First-principles data

r²SCAN gives chalcopyrite CuFeS₂ (remark: not the ground state; doubtful) a volume of the unit cell of 260.1 Å³ and a number of atoms in the cell of 16.
r²SCAN+rVV10 gives Zn₄SbBr₅ (Pmm2) a unit-cell volume (10 atoms) of 288.5 Å³ and a volume per atom of 28.85 Å³.
PET-OMAD-S (machine-learned potential) predicts that KAg₃Cl₄ (Pm3̄m) has a unit-cell volume (8 atoms) of 177.6 Å³ and a volume per atom of 22.20 Å³.
PET-OMAD-S (machine-learned potential) predicts that SrZn₂P₂ (P3̄m1) has a conventional cell volume of 99.39 Å³ and a number of atoms in the cell of 5.
r²SCAN gives Rh₃CuGa₂ (P3̄m1) a cell volume (6 atoms) of 79.20 Å³.
r²SCAN gives CaYIn (P63/mmc) a unit cell volume (6 atoms) of 175.0 Å³ and a volume per atom of 29.16 Å³.
r²SCAN gives NbRuCoPt (Pmmm) a volume of the unit cell (Z = 1) of 55.82 Å³.
r²SCAN+SOC predicts that WMoRuPt (Ama2) has a unit-cell volume (Z = 4) of 242.1 Å³.
HSE gives In₂TaAlB₈ (P6/mmm) a unit cell volume (Z = 1) of 134.4 Å³.
GGA-PBEsol predicts that TaNb₂N₃ (P6₃mc) has a unit cell volume of 154.1 Å³ and a number of formula units Z of 2.
r²SCAN gives AgInSeS (I2₁2₁2₁) a cell volume V of 419.7 Å³, a number of atoms in the cell of 16 and a volume per atom of 26.23 Å³.
r²SCAN predicts that CmZnAsO (P4/nmm) has a conventional cell volume of 143.2 Å³ and a number of atoms in the cell of 8.